DFT results

Compound & Symmetry & Case & Theory & Frequency below which phonons contribute 50% of κ$_L$ [cm-1] & Frequency below which phonons contribute 90% of κ$_L$ [cm-1] \\
\hline
CoMnO$_4$ & Pmc2$_1$, no. 26 & at 600 kelvin & r2SCAN+U+rVV10 & 158 & 313 \\
orthorhombic holmium manganite & - & at 600 kelvin & r2SCAN+U & 67 & 418 \\
SrNi(SeO$_4$)$_2$ & R$\bar{3}$, no. 148 & at 300 kelvin & r2SCAN+U & 56 & 213 \\
chromium monogermanide (CrGe) & P2$_1$3, no. 198 & at 600 kelvin & r2SCAN & 52 & 125 \\
Mg2FeAsO6 & R3 & at 600 K & r2SCAN+U & 97 & 203 \\
Cs$_2$PdAs$_2$ & Cmcm, no. 63 & at 300 kelvin & r2SCAN+rVV10 & 28 & 66 \\
RbMnAs & P4/nmm & at 300 K & r2SCAN+rVV10 & 50 & 104 \\
ordered Ba$_{0.2}$Sr$_{0.8}$S & Immm, no. 71 & at 300 kelvin & r2SCAN+rVV10 & 49 & 127 \\
sodium dimolybdate (Na$_2$Mo$_2$O$_7$) & Cmce, no. 64 & at 300 kelvin & r2SCAN & 61 & 603 \\
Ca2InTaO6 & P21/c & at 300 K & r2SCAN & 61 & 204 \\
α-Ga$_4$GeO$_8$ & C2/m, no. 12 & at 300 kelvin & r2SCAN & 82 & 215 \\
strontium sulfite (SrSO$_3$) & P2$_1$/m, no. 11 & at 600 kelvin & r2SCAN & 70 & 196 \\